Calculated properties

r2SCAN run on Y2CuAl8 (P4/mmm, tetragonal) (remark: metallic, and in good metals electrons carry most of the heat) finished: K/G = 1.42, longitudinal acoustic velocity = 6.50 km/s, transverse speed of sound = 3.92 km/s, mean sound velocity v_m = 4.33 km/s, T_D = 490 K, minimal lattice thermal conductivity (k_min) = 1.2 W/mK
r2SCAN run on SrNiP (Cmce, orthorhombic) (remark: metallic, and in good metals electrons carry most of the heat) finished: K/G = 2.02, longitudinal acoustic velocity = 5.19 km/s, transverse speed of sound = 2.84 km/s, mean sound velocity v_m = 3.16 km/s, T_D = 344 K, minimal lattice thermal conductivity (k_min) = 0.81 W/mK